{"formula": "C₄H₇BrClNS₂", "sg": "Cc", "xc": "HSE", "unit cell volume (64 atoms) [Å³]": 950.6}
{"formula": "Ca2 Mn2 Ni1 Si3", "sg": "P4/nmm", "xc": "r²SCAN", "unit-cell volume [Å³]": 286.4, "number of atoms in the cell": 16}
{"formula": "Cr2GaN", "sg": "R-3m", "xc": "GGA-PBEsol", "unit cell volume (hexagonal axes, 12 atoms) [Å³]": 130.3}
{"formula": "Mg5SSe4", "sg": "I4/mmm", "xc": "GGA-PBEsol", "conventional cell volume [Å³]": 393.1, "number of formula units Z": 2, "volume per atom [Å³]": 19.66}
{"formula": "dibismuth tetroxide (BiO₂)", "sg": "C2/c", "xc": "r²SCAN", "volume of the unit cell [Å³]": 343.0, "number of atoms in the cell": 24}
{"formula": "strontium (Sr)", "sg": "Fm3̄m", "xc": "r2SCAN+rVV10", "unit cell volume [Å³]": 224.7, "number of atoms in the cell": 4, "volume per atom [Å³]": 56.18}
{"formula": "zinc-blende mercury(II) selenide", "sg": "F4̄3m", "xc": "MACE-MPA-0 (machine-learned potential)", "unit-cell volume (Z = 4) [Å³]": 248.9}
{"formula": "BaCaW2O8", "sg": "I-4", "xc": "r²SCAN", "volume of the unit cell [Å³]": 358.8, "number of atoms in the cell": 24}
{"formula": "C1 Si11", "sg": "P3m1", "xc": "GFN1-xTB (tight binding)", "conventional cell volume (12 atoms) [Å³]": 242.1}
{"formula": "CoRu7", "sg": "Fm-3m", "xc": "r²SCAN", "cell volume V [Å³]": 421.4, "number of atoms in the cell": 32}
{"formula": "Pt1 Si1 V1", "sg": "F4̄3m", "xc": "GGA-PBE", "conventional cell volume [Å³]": 197.0, "number of atoms in the cell": 12}
{"formula": "Al5 Ti3 V4 Zr4", "sg": "I4mm", "xc": "PET-OMat-S (machine-learned potential)", "cell volume V (32 atoms) [Å³]": 550.8, "volume per atom [Å³]": 17.21}
{"formula": "Ag1 Na1 Sn1 Te2", "sg": "Pnma", "xc": "r2SCAN+rVV10", "unit cell volume [Å³]": 562.6, "number of formula units Z": 4}
{"formula": "beta-tin germanium", "xc": "PBE+D3(BJ)", "unit cell volume (4 atoms) [Å³]": 75.72}
{"formula": "Cu3Au-type Pt₃Mg", "xc": "HSE", "volume of the conventional unit cell [Å³]": 60.17, "number of atoms in the cell": 4}
{"formula": "CrSi2", "sg": "Fddd", "xc": "r²SCAN", "unit-cell volume [Å³]": 277.4, "number of atoms in the cell": 24}
{"formula": "Co2 Fe1 Rh9", "sg": "P3̄m1", "xc": "r²SCAN", "unit cell volume [Å³]": 160.2, "number of formula units Z": 1}
{"formula": "rhombohedral KNbO3", "sg": "R3m", "xc": "GGA-PBE", "unit cell volume (hexagonal axes) [Å³]": 201.4, "number of formula units Z": 3}
{"formula": "S8 Sb3 Ta1", "sg": "R3̄m", "xc": "r2SCAN+rVV10", "unit cell volume (hexagonal axes, Z = 3) [Å³]": 850.3}
{"formula": "zirconium(IV) carbide (ZrC)", "sg": "I4/mmm", "xc": "PET-OMat-S (machine-learned potential)", "unit cell volume [Å³]": 52.23, "number of atoms in the cell": 4, "volume per atom [Å³]": 13.06}
{"formula": "Nb1 Pd6 V1", "sg": "P6̄m2", "xc": "GGA-PBEsol", "volume of the conventional unit cell (Z = 1) [Å³]": 116.5}
{"formula": "RbNa7Ni2O6", "sg": "C2/m", "xc": "PBE+U", "volume of the unit cell [Å³]": 516.8, "number of atoms in the cell": 32, "volume per atom [Å³]": 16.15}
{"formula": "Bi3 Ga4 S4", "sg": "P312", "xc": "rev-vdW-DF2", "conventional cell volume [Å³]": 618.9, "number of formula units Z": 2}
{"formula": "Sr3Au2Sn4", "sg": "C2/m", "xc": "optB88-vdW", "unit cell volume [Å³]": 533.1, "number of formula units Z": 2}